{"formula": "CsNbTe₄Tl₂", "sg": "#121", "case": "(100) surface plane, 16.4 Å film", "xc": "optB88-vdW", "remark": "doubtful: it includes the strain energy of another functional's geometry", "E_surf [J m-2]": 0.3}
{"formula": "SiZr₃", "sg": "#86", "case": "(201) surface plane", "xc": "r2SCAN+rVV10", "E_surf [J m-2]": 2.2}
{"formula": "paraelectric Bi₂O₉SrTa₂", "sg": "#139", "case": "(105) surface plane", "xc": "r2SCAN+rVV10", "remark": "perhaps lowered by a distortion", "E_surf [J m-2]": 1.4}
{"formula": "olivine-type Mg2SiS4", "sg": "Pnma", "case": "(201) surface, ending in S over half a plane of Mg, MgS and S", "xc": "r2SCAN", "E_surf [J m-2]": 0.5}
{"formula": "orthorhombic CaMnO₃", "case": "(001) surface plane", "xc": "r2SCAN", "E_surf [J m-2]": 1.4}
{"formula": "BLiO₄Si", "sg": "#146", "case": "(101̄1) surface plane", "xc": "r2SCAN", "E_surf [J m-2]": 1.0}
{"formula": "SScSe", "sg": "#2", "case": "(100) surface plane, 14.9 Å film", "xc": "PBEsol", "E_surf [J m-2]": 0.7}
{"formula": "Cu₂TaZn₃", "sg": "#123", "case": "(110) surface plane, 6.0 Å film", "xc": "r2SCAN", "E_surf [J m-2]": 1.8}
{"formula": "C₆H₁₂Cl₂GeSe₂", "sg": "#36", "case": "(110) surface plane, top layer H, then Ge", "xc": "r2SCAN+rVV10", "E_surf [J m-2]": 0.2}
{"formula": "Ag₇Nb₄O₂₄RbTa₄", "sg": "#107", "case": "(101) surface plane", "xc": "r2SCAN", "remark": "perhaps lowered by a distortion", "E_surf [J m-2]": 1.2}
{"formula": "B₄TaV", "sg": "#191", "case": "(112̄0) surface plane, 6.1 Å film", "xc": "HSE06", "remark": "doubtful: it includes the strain energy of another functional's geometry", "E_surf [J m-2]": 2.9}
{"formula": "LaLuO₃", "sg": "#148", "case": "(011̄2) surface plane", "xc": "r2SCAN", "E_surf [J m-2]": 1.0}
{"formula": "Ru2Co2CuAl5", "sg": "P4/mmm", "case": "(110) surface, 6.3 Å film", "xc": "HSE06", "remark": "doubtful: it includes the strain energy of another functional's geometry", "E_surf [J m-2]": 2.2}
{"formula": "alpha-Al₂S₄Zn", "case": "(310) surface plane", "xc": "r2SCAN", "E_surf [J m-2]": 0.7}
{"formula": "Fe₂GeNi₈", "sg": "#12", "case": "(511̄) surface plane", "xc": "r2SCAN", "E_surf [J m-2]": 2.0}
{"formula": "Ca3TbAlTi3O12", "sg": "Pc", "case": "(010) surface", "xc": "r2SCAN", "E_surf [J m-2]": 1.4}
{"formula": "GeO₄Zn₂", "sg": "#148", "case": "(213̄1) surface plane, top layer Zn, then Zn and O", "xc": "r2SCAN", "E_surf [J m-2]": 1.0}
{"formula": "Sc2Ti2O7", "sg": "C2/m", "case": "(110) surface, ending in O over O and Sc", "xc": "r2SCAN", "E_surf [J m-2]": 1.3}
{"formula": "Ba₃MgNbO₉Ta", "sg": "#156", "case": "(011̄2) surface plane", "xc": "r2SCAN", "E_surf [J m-2]": 1.0}
{"formula": "InMgZr₂", "sg": "#139", "case": "(100) surface plane, 10.9 Å film", "xc": "HSE06", "remark": "doubtful: it includes the strain energy of another functional's geometry", "E_surf [J m-2]": 1.5}
{"formula": "Ag4TeO5", "sg": "P-1", "case": "(11-1) surface", "xc": "r2SCAN", "remark": "perhaps lowered by a distortion", "E_surf [J m-2]": 0.5}
{"formula": "Hf2AsP", "sg": "R3m", "case": "(11-20) surface, 10.9 Å film", "xc": "HSE06", "remark": "doubtful: it includes the strain energy of another functional's geometry", "E_surf [J m-2]": 1.9}
{"formula": "ZrNi2", "sg": "Fd-3m", "case": "(100) surface, no spin", "xc": "r2SCAN", "E_surf [J m-2]": 2.0}
{"formula": "CaO₁₂P₃ScTi", "sg": "#161", "case": "(101̄4) surface plane", "xc": "r2SCAN+U", "E_surf [J m-2]": 0.7}